Calculated properties

r2SCAN meta-GGA gives LiPtCu6 [P4/mmm] a net magnetic moment of 0.00 μB/formula unit.

PBE+U gives Nd2NiO4 [I4/mmm] (remark: not the ground state) a magnetic moment of 6.78 μB/formula unit.

r2SCAN meta-GGA gives FeV2S4 [C2/m] a M_tot per f.u. of 0.00 μ_B.

r2SCAN meta-GGA gives MoRuAs2 [P2_1/m] a total magnetic moment per formula unit of 0.00 μB.